Formula  Space group  Theory  Atomic volume [Å³ per atom]
PbSc3  Pm-3m  PBEsol  22.7
Rh6RuCoFe8  Pm-3m  r2SCAN  13.2
YK2BiSeS3  Pm  PBEsol  26.6
B2PSb  I-42d  PBEsol  14.3